We ran DFT-r2SCAN on MnNi₈ [I4/mmm] and found that its bare conduction-electron plasma energy E_p is 5.91 eV, its lowest plasmon energy is 11.77 eV, its −ε′/ε″ (633 nm) is 0.23, its α_s (opaque sample) is 32 %, its visible transmittance T_vis at a film thickness of 10 nm is 17 % and its hyperbolic bandwidth is 0.00 eV.
When cubic LuH₂ is calculated with PBE0, the Debye temperature is 398 K. In the lab, it shows a Debye temperature of 361 K.